1. BaCN2 in R-3c, electrons: r2SCAN with spin–orbit coupling maximum S²σ/τ at 300 K 3.8 ×10¹⁰ W/(m K² s), maximum S²σ/τ at 600 K 9.7 ×10¹⁰ W/(m K² s), maximum S²σ/τ at 900 K 15 ×10¹⁰ W/(m K² s)
2. cubic lanthanum aluminate in Pm-3m, cubic, electron transport: HSE06 with spin–orbit coupling maximum S²σ/τ at 300 K 5.6 ×10¹⁰ W/(m K² s), maximum S²σ/τ at 600 K 16 ×10¹⁰ W/(m K² s), maximum S²σ/τ at 900 K 28 ×10¹⁰ W/(m K² s)